First-principles data

At the DFT-r2SCAN level, PtInGa (P-62m) shows a reflection dip wavelength λ<sub>dip</sub> of 440 nm and a reflectance at the dip of 52 %.

According to r2SCAN+U+rVV10, Na<sub>2</sub>MnSnCl<sub>6</sub> (R3) has a nearest-neighbour bond length d(Mn–Cl) of 2.51 angstrom, a nearest-neighbour bond length d(Na–Cl) of 2.71 angstrom and a nearest-neighbour bond length d(Sn–Cl) of 2.76 angstrom.

At the r2SCAN+rVV10 level, SrAg<sub>5</sub>Te<sub>4</sub> (Immm) shows an electronic DOS at the Fermi energy of 0.47 per eV per atom.

At the r2SCAN+rVV10 with HSE06 band edges level, a Te-on-Sb substitution (Te<sub>Sb</sub>) in stibioclaudetite (SbAsO<sub>3</sub>) shows a luminescence band width at 300 K for capture of a hole by the defect with charge -1 of 0.58 eV.

At the HSEsol level, BaCuTeF (P4/nmm) shows an E<sub>form</sub> of -2.2 eV/atom.

According to DFT-r2SCAN, Na<sub>2</sub>GeN<sub>2</sub> (I4/mmm) (+0.75% biaxial strain in the (100) plane) has a wavenumber of the lowest-lying optical phonon at the Brillouin zone centre (negative if imaginary) of 102.8 cm^-1.

According to DFT-r2SCAN, ordered Rb<sub>1.25</sub>K<sub>0.75</sub>S (Pm) has a static dielectric constant of 8.

According to MS-PBEl, Zr<sub>8</sub>Co<sub>2</sub>NiPd (P422) has an atomic volume of 19 A^3/atom.

According to DFT-r2SCAN, LaPt<sub>2</sub>Al<sub>3</sub> (P6/mmm) has a La 5d PDOS at E<sub>F</sub> (states/eV/La atom) of 0.70, a La 4f PDOS at E<sub>F</sub> (states/eV/La atom) of 0.089, a Pt 5d PDOS at E<sub>F</sub> (states/eV/Pt atom) of 0.29 and an Al 3p PDOS at E<sub>F</sub> (states/eV/Al atom) of 0.43.

According to DFT-r2SCAN, Y5Si2 (C2/m) has a computed bandgap energy of 0.0 eV.

According to DFT-r2SCAN, Mg<sub>2</sub>AgSn<sub>2</sub> (Cmmm) has a V<sub>zz</sub>(Mg) of -0.20 ×10²¹ V/m², a η<sub>Q</sub>(Mg) of 0.94, a magnitude of C<sub>Q</sub>(Mg) of 0.950 MHz, a max. NQR freq. (Mg) of 0.254 MHz, a V<sub>zz</sub>(Ag) of 1.68 ×10²¹ V/m² and a η<sub>Q</sub>(Ag) of 0.74.

At the r2SCAN+U level, Sr<sub>2</sub>AlMoO<sub>6</sub> (I4/mmm) shows a stiffness matrix element C<sub>11</sub> of 331 GPa, a stiffness matrix element C<sub>12</sub> of 98.3 GPa, a stiffness matrix element C<sub>13</sub> of 116 GPa, a stiffness matrix element C<sub>33</sub> of 336 GPa, a stiffness matrix element C<sub>44</sub> of 83.4 GPa and a stiffness matrix element C<sub>66</sub> of 94.4 GPa.

According to r2SCAN with HSE06 band edges, interstitial H in Al4SiO8 (C2/m) (in the growth that favours it most) has an E<sub>form</sub> at the VBM (q = +1) of -1.72 eV, an E<sub>form</sub> at the VBM (q = 0) of 3.28 eV and an E<sub>form</sub> at the VBM (q = -1) of 6.66 eV.

At the DFT-PBEsol level, TiVO<sub>3</sub> (R3c) shows a computed largest energy gap near the Fermi level of 0.263 eV and a computed energy gap between occupied and unoccupied states of 0.263 eV.

According to DFT-r2SCAN, HoMoO₄F (P2₁/c) (at 300 K) has a grain-interior phonon thermal conductivity parallel to a at 100 nm grain size of 2.0 W/(m·K), an intragrain lattice thermal conductivity along b for a grain size of 100 nm of 1.7 W/(m·K) and an intragranular κ<sub>lat</sub> along the c axis (grain size 100 nm) of 2.3 W/(m·K).

At the r2SCAN+rVV10 level, P2<sub>1</sub>3 CoSi (110) grown on Fd-3m C (110) shows a shortest nearest-neighbour distance across the interface of 1.87 angstrom.

At the DFT-r2SCAN level, Mg2Sn2AsP3 (C2) shows a theoretical density of 3.67 g/cm3, an E<sub>hull</sub> (compound itself excluded from the hull) of 2 meV per atom and a cohesive energy per atom of 3.28 eV/atom.

At the r2SCAN+rVV10 level, SnGeTe<sub>3</sub> (P-31m) shows a computed band gap with SOC of 0.00 eV.

At the DFT-PBEsol level, ordered Mg<sub>0.5</sub>Hg<sub>0.5</sub>Te (Pmn2<sub>1</sub>) (at 1 GPa) shows a wavenumber of the lowest-lying optical phonon at the Brillouin zone centre (negative if imaginary) of 19.68 cm^-1.

According to DFT-r2SCAN, Ag<sub>6</sub>AlSb (P4/mmm) has a N(E<sub>F</sub>) with SOC of 0.27 per eV per atom.

According to a learned potential, Al<sub>15.3</sub>Y<sub>14.1</sub>Si<sub>8.8</sub>O<sub>61.8</sub> glass has a mass per unit volume of 3.732 g/cm3, a number density n of 77.347 atoms/nm³ and an average coordination number of the cations of 5.120.

According to r2SCAN+SOC, WMoRu3Ir3 (Amm2) has a computed bandgap energy of 0.0 eV.

According to r2SCAN+rVV10 with HSE06 band edges, K₂PtCl₄(100) covered by NiAl(111) (remark: this method failed a lab check: a barrier's change between two metals on one substrate) has an n-SBH of 0.624 eV and a p-SBH of 2.45 eV.

At the r2SCAN+rVV10 level, a Pb-on-Cu substitution (Pb<sub>Cu</sub>) in CuH<sub>6</sub>N<sub>2</sub>Br (C2/c) (1 in 4) shows an energy of substitution of 0.7 eV.

According to r2SCAN, against HSE06's band edges, Ni on Bi's site in Bi2ZrO5 (Pnma) has an acceptor energy level E<sub>A</sub> measured from the top of the valence band of 0.04 eV and a deepest defect level measured from the nearest band edge of 0.22 eV.

According to DFT-r2SCAN, Zn on Ga's site next to a vacancy of Ga in wurtzite GaN (P63mc) (remark: Zn_Ga–v_Ga(0) can rearrange into a lower defect; the host may rearrange around Zn_Ga–v_Ga(0); Zn_Ga–v_Ga can rearrange into a lower defect) has an association energy (positive = bound) for Zn<sub>Ga</sub>′ + V<sub>Ga</sub><sup>•</sup> → (Zn<sub>Ga</sub>–V<sub>Ga</sub>)<sup>×</sup> of 0.42 eV.

At the DFT-HSE06 level, Zn<sub>2</sub>HfTiN<sub>4</sub> (Pmn2<sub>1</sub>) shows a computed minimum vertical gap between the valence and conduction bands of 3.91 eV, a computed band gap with SOC of 3.78 eV, a theoretical density of 6.77 g/cm3 and an E<sub>hull</sub> (compound itself excluded from the hull) of 29 meV per atom.

According to r2SCAN + spin-orbit coupling, Ti<sub>2</sub>GeO<sub>6</sub> (P4<sub>2</sub>/mnm) has an intrinsic Seebeck coefficient along the a axis at 900 K of 394 μV/K and an intrinsic Seebeck coefficient along the c axis at 900 K of -635 μV/K.

According to HSE06+D3(BJ), an Al-on-Pd substitution (Al<sub>Pd</sub>) in PdNb<sub>2</sub>S<sub>4</sub>Se<sub>2</sub> (C2/m) (1 in 5) has a D(E) averaged from about 0.4 eV below to about 0.4 eV above E<sub>F</sub> of 0.119 states/eV per atom.

At the r2SCAN+rVV10 level, BaIn<sub>2</sub>Sb<sub>2</sub> (P6<sub>3</sub>/mmc) shows a real part of the dielectric function at 633 nm of 21 and an absorptive part ε<sub>2</sub> of the complex permittivity for 633 nm light of 12.

At the MACE-MPA-0 (machine-learned potential) level, Au<sub>3</sub>Mg (I4/mmm) (-1% uniaxial strain along [001]) shows a strain energy of 0.299 meV per atom and a σ<sub>uniaxial</sub> (tensile > 0) of -0.519 GPa.

According to DFT-PBEsol, a neutral He interstitial (He<sub>i</sub>) in UIrSi (Pnma) (24-atom cell) (remark: doubtful: the result may have an error that comes from the set-up or the analysis) has a maximum atom-resolved spin moment of 1.130 μ_B.